Computed values

Formula; Symmetry; Method; Remark; Result
monoclinic CuFrCl3; C2/c, no. 15; r²SCAN+rVV10; -; total spin moment 0.00 μB/formula unit
orthorhombic LaSI (lanthanum sulfide iodide); Pbca, no. 61; r2SCAN; -; magnetic moment 0.00 μB/formula unit
orthorhombic Cd9YCe2; Immm, no. 71; r2SCAN; another spin order may be lower; magnetic moment per formula unit 2.22 μB
monoclinic FeNdBa2O5; P21/m, no. 11; r²SCAN+U; 4f moments left out; magnetic moment 0.00 μB per formula unit
tetragonal CaSr4Te5; I4/m, no. 87; r²SCAN+rVV10; -; net magnetic moment 0.00 μB per formula unit
L12 Fe3Pt; Pm-3m; revPBE; -; magnetic moment 8.67 μB per formula unit
cubic NbSc3CN3; I-43m, no. 217; r2SCAN; -; total magnetic moment 0.00 μB per formula unit
tetragonal CuK3O2; P41212, no. 92; r2SCAN; -; total magnetic moment 0.00 μB/formula unit
orthorhombic PtGd; Pnma, no. 62; BEEF-vdW; -; net moment 7.1 μB per formula unit
UPt4Au; F-43m; WC; other calculations of this phase find no net moment; total magnetic moment per formula unit 1.33 μB
Sm2GaTe; R-3m; r2SCAN; 4f moments left out; total magnetic moment per formula unit 0.00 μB
monoclinic CoK2O2; P21/c, no. 14; r2SCAN; -; total spin moment per formula unit 0.00 μB
orthorhombic SrTeO3 (strontium tellurite); Pnnm, no. 58; r²SCANh; -; total spin moment 0.00 μB/formula unit
rhombohedral Cu4SrAs2; R-3m, no. 166; r2SCAN; -; magnetic moment 0.00 μB per formula unit
Na10EuCd12; I-43m; PBE+U; another spin order may be lower; total magnetic moment per formula unit 7.15 μB
rhombohedral InSc2Te; R-3m, no. 166; r2SCAN; -; magnetic moment 0.00 μB per formula unit
Ba4Mn2Ti2O11; P42/mmc; r2SCAN; the magnetic order is undecided; net moment 0.00 μB per formula unit
V3Se4Te2; P3m1; HSE06+D3(BJ); other calculations of this phase find no net moment; magnetic moment 3.20 μB/formula unit
Mn2RuRh; Fm-3m; r2SCAN; -; total spin moment 0.00 μB per formula unit
monoclinic MnNaSe2; Pm, no. 6; r²SCAN+rVV10; -; total spin moment per formula unit 0.00 μB
triclinic GeNbTe6; P-1, no. 2; r²SCAN+rVV10; -; net moment per formula unit 0.00 μB
cubic AlRuSr2O6; Fm-3m, no. 225; r²SCAN+SOC; not the ground state; magnetic moment per formula unit 2.99 μB
orthorhombic Ba2LiSi3; Fmmm, no. 69; PBE; -; magnetic moment per formula unit 0.00 μB
IrSe2Br; Pnma; r²SCAN+D4; -; magnetic moment per formula unit 0.00 μB
hexagonal CuUGe; P-6m2, no. 187; LDA+SOC; -; magnetic moment 1.59 μB/formula unit
orthorhombic BaCu2SnSe4 (copper barium tin selenide); Ama2, no. 40; r²SCAN+rVV10; -; magnetic moment 0.00 μB per formula unit
monoclinic Sc4Se3S3; P21/m, no. 11; r²SCAN+rVV10; -; magnetic moment 0.00 μB/formula unit
hexagonal InAuNd; P-62m, no. 189; r2SCAN; 4f moments left out; total spin moment 0.00 μB/formula unit
cubic Mn7SrO12; -; r²SCAN+U; -; total magnetic moment 27.0 μB/formula unit
AlB2-type calcium diboride; -; PBE; -; magnetic moment 0.00 μB per formula unit
trigonal KRbBr; P3m1, no. 156; r²SCAN+rVV10; -; net magnetic moment 0.00 μB per formula unit
orthorhombic VAlLi2O4; Imma, no. 74; r²SCAN+U; -; magnetic moment per formula unit 0.00 μB